Crystal  Space group  Functional  Remark  Configurational energy (I212121 ordering taken as zero) [meV/atom]
SnMgCSe  Pmm2  SCAN  doubtful: it includes the strain energy of another functional's geometry  -5.883